With optB86b-vdW, we obtain for Pb5S2I6 in C2/m a formation energy of -0.61 eV/atom.

With PET-MAD-S 1.6 (machine-learned potential), we obtain for MgScB$_{4}$ in Pmma (2 + 2 superlattice) a formation energy of -0.57 eV/atom.